C$_{8}$H$_{6}$Br$_{2}$O$_{4}$ [P2$_{1}$/c] was studied in r2SCAN+rVV10, where its energy above the convex hull equals 362 meV atom⁻¹, its E$_{coh}$ per atom equals 4.76 eV atom⁻¹ and its density ρ equals 2.41 g/cc. Al12 Ca1 O27 Si4 [P-3] was studied in r²SCAN, where its energy above the convex hull equals 27 meV atom⁻¹, its E$_{coh}$ per atom equals 6.42 eV atom⁻¹ and its density ρ equals 3.87 g/cc. Within r²SCAN, Cu1 Na1 S3 U1 [Cmcm] is found to have an energy above the convex hull of 0.0 meV atom⁻¹, an E$_{coh}$ per atom of 4.63 eV atom⁻¹, a density ρ of 5.37 g/cc and a formation enthalpy with spin-orbit coupling of -1.417 eV atom⁻¹. Pu3 S8 Sc1 Tl4 [R-3m] was studied in r2SCAN+rVV10, where its energy above the convex hull equals 7 meV atom⁻¹, its E$_{coh}$ per atom equals 4.62 eV atom⁻¹, its density ρ equals 7.43 g/cc and its formation enthalpy with spin-orbit coupling equals -1.483 eV atom⁻¹. Within r²SCAN, TlAc(BO3)2 [C2/c] is found to have an energy above the convex hull of 58 meV atom⁻¹, an E$_{coh}$ per atom of 5.98 eV atom⁻¹, a density ρ of 6.97 g/cc and a formation enthalpy with spin-orbit coupling of -2.466 eV atom⁻¹. Within r2SCAN+U, NaSr2UF8 [I4/mmm] is found to have an energy above the convex hull of 17 meV atom⁻¹ and a density ρ of 5.19 g/cc. tin thiohypodiphosphate [C2/m] was studied in r2SCAN+rVV10, where its energy above the convex hull equals 76 meV atom⁻¹, its E$_{coh}$ per atom equals 3.60 eV atom⁻¹, its density ρ equals 3.21 g/cc and its formation enthalpy with spin-orbit coupling equals -0.348 eV atom⁻¹. Experiment gives Sn2P2S6 (monoclinic, second modification) a density of 3.6 g/cm³. Within r2SCAN+U, Fe1 Np1 O4 [P2$_{1}$/c] is found to have an energy above the convex hull of 92 meV atom⁻¹, a density ρ of 7.65 g/cc and a formation enthalpy with spin-orbit coupling of -2.656 eV atom⁻¹. Be2 Se1 Te1 [P-4m2] was studied in r²SCAN, where its energy above the convex hull equals 42 meV atom⁻¹, its E$_{coh}$ per atom equals 3.76 eV atom⁻¹, its density ρ equals 4.69 g/cc and its formation enthalpy with spin-orbit coupling equals -0.653 eV atom⁻¹. Within r2SCAN+U, MnVF6 [P-1] is found to have an energy above the convex hull of 0.0 meV atom⁻¹ and a density ρ of 3.46 g/cc. Within r2SCAN+U, Fe1 O8 Os1 Sr4 [Cmmm] is found to have an energy above the convex hull of 0.0 meV atom⁻¹, a density ρ of 6.20 g/cc and a formation enthalpy with spin-orbit coupling of -2.543 eV atom⁻¹. Within r2SCAN+rVV10, As3 Ba1 Cs1 [C2/m] is found to have an energy above the convex hull of 16 meV atom⁻¹, an E$_{coh}$ per atom of 3.29 eV atom⁻¹ and a density ρ of 4.72 g/cc. Fe1 Hf1 K1 S3 [P2$_{1}$/m] was studied in r²SCAN, where its energy above the convex hull equals 23 meV atom⁻¹, its E$_{coh}$ per atom equals 4.88 eV atom⁻¹, its density ρ equals 4.60 g/cc and its formation enthalpy with spin-orbit coupling equals -1.418 eV atom⁻¹. Within r²SCAN, K4BaH6 [Cmcm] is found to have an energy above the convex hull of 40 meV atom⁻¹, an E$_{coh}$ per atom of 2.11 eV atom⁻¹ and a density ρ of 2.05 g/cc. scheelite-type rubidium perrhenate was studied in r²SCAN, where its energy above the convex hull equals 0.0 meV atom⁻¹, its E$_{coh}$ per atom equals 5.33 eV atom⁻¹, its density ρ equals 4.95 g/cc and its formation enthalpy with spin-orbit coupling equals -2.039 eV atom⁻¹. When RbReO4 (I41/a) is measured, the density is 4.99 g/cm³ (H0_4) and the formation enthalpy is -256.9 kcal/mol (298 K). F12 Mg3 Sn1 Tl4 [Im-3m] was studied in r²SCAN, where its energy above the convex hull equals 55 meV atom⁻¹, its E$_{coh}$ per atom equals 4.17 eV atom⁻¹, its density ρ equals 6.80 g/cc and its formation enthalpy with spin-orbit coupling equals -2.765 eV atom⁻¹.